Crystal; Symmetry; System; Method; Remark; Result; observed
MnAgSe2; R3m; -; r²SCAN; -; "average on-site force constant of Ag 43 N/m; average on-site force constant of Mn 101 N/m; average on-site force constant of Se 90 N/m"; -
a-(Ta2O5)0.418(HfO2)0.255(ZrO2)0.255(SiO2)0.071; -; -; r2SCAN+rVV10; a learned potential made the glass; "optical dielectric constant 4.20; εs 18.3"; -
Ca3B2N4; Pnnm; substitutional Be on the B site (Be_B), Wyck. 8h, x/a = 0.24, y/b = 0.0, z/c = 0.26, allowed chemical potentials that minimize the defect's E_f; r2SCAN with HSE06 band edges; further charges may be stable; "formation energy in the 0 charge state with the Fermi level at the valence band maximum 2.35 eV; formation energy in the -1 charge state with the Fermi level at the valence band maximum 3.35 eV"; -
Pt4CaB; P6/mmm; -; r²SCAN; -; EFG asymmetry (B) 0.00; -
PuMn2Li3S6; C2/m; -; r²SCAN; -; "μ_0M_s 0.70 T; P(EF) 100 %"; -
B3 MgTe; -; (110)-oriented surface; HSE06, as a correction to r2SCAN+rVV10; -; "surface ionisation potential at the HSE06 level 6.37 eV; depth of the HSE06 conduction band minimum below the vacuum level 3.03 eV"; -
Cd3Hg2S3Te2; I-4m2; -; Hartree-Fock; -; calculated bandgap energy 6.44 eV; -
TaLu2YO7; Cmcm; +2.25% isotropic strain within the (001) plane; PBE0; -; calculated lowest direct bandgap 5.743 eV; -
CsOH; Pnma; -; r²SCAN; -; formation enthalpy -1.41 eV per atom; CsOH (α): formation enthalpy -416.7 kJ/mol (298 K)
P63/mmc AuSn(0001) on P3121 Te(10-10); -; -; r2SCAN+rVV10; -; smallest cross-interface atomic separation 2.63 Å; -
AlBe2LiSe4; I-42m; -; r²SCAN; -; "Al 3p orbital occupancy per atom 1.6; Se 4p orbital occupancy per atom 4.6; selenium 4p band centre (filled states only, valence band top at zero) -2.19 eV"; -
RhSrSb; P2_1/c; -; r2SCAN+rVV10; -; calculated bandgap energy 0.00 eV; -
AlTaZr2; P4/mmm; -; r²SCAN; -; "unscreened plasma energy of the conduction electrons 4.40 eV; minimum unscreened ħω_p over polarizations 2.89 eV; lowest-energy plasmon 17.37 eV; solar absorptivity of the opaque material 43 %; light transmittance τv of a 10 nm layer 22 %; width of the hyperbolic region 0.00 eV"; -
Rb2Si2O5; P4_2/nmc; -; r²SCAN; -; volume 18.1 Å³ per atom; -
Rh9LaCa2; R-3m; -; r²SCAN; -; "N_3d(EF) of Ca in states/(eV·Ca atom) 0.15; N_5d(EF) of La in states/(eV·La atom) 0.31; N_4f(EF) of La in states/(eV·La atom) 0.049; N_4d(EF) of Rh in states/(eV·Rh atom) 1.08"; -
HfGeO4; I41/a; (101) surface, ending in HfO over O, from the bulk band edges; r²SCAN; -; surface electron affinity 1.94 eV; -
C13H19NO4S; P2_1; -; r2SCAN+rVV10; -; "b-axis hole effective mass 6.0 m_e; mh* (∥ a) 30 m_e"; -
U3YP4; Cmmm; -; r²SCAN; -; "unscreened plasma energy of the conduction electrons 3.01 eV; minimum unscreened ħω_p over polarizations 2.79 eV; lowest-energy plasmon 16.98 eV; solar absorptivity of the opaque material 61 %; light transmittance τv of a 10 nm layer 45 %; width of the hyperbolic region 0.00 eV"; -
Al2Zn3S6; R3; -; r²SCAN; -; formation enthalpy -1.10 eV per atom; -
Y4Si3S12; P2_1/c; -; r²SCAN; -; "Bader volume averaged over Y sites 15.0 Å³; Bader volume averaged over Si sites 5.3 Å³; Bader volume averaged over S sites 30.1 Å³"; -
ZnMgSr; P-62m; -; r²SCAN; -; "Zn 3d orbital occupancy per atom 10; DOS-weighted average of E − EF over occupied Zn 3d states -7.29 eV"; -
B2 AlRh; -; +1% uniaxial strain parallel to [110]; vdW-DF-cx; -; volume 13.4 Å³ per atom; -
In2RhLi; Fm-3m; -; PBEsol; -; "density of states within about 0.2 eV of the Fermi energy 0.367 states/eV per atom; average Fermi velocity 9.075 10⁵ m/s; free-carrier plasma energy averaged over all directions 7.033 eV; (ρλ)_avg over directions 9.339 10⁻¹⁶ Ω m²"; -
CrNb2B2; P4/mbm; -; the RPA on the volume (on r2SCAN's orbitals); -; RPA atomic volume 11.43 Å³ per atom; -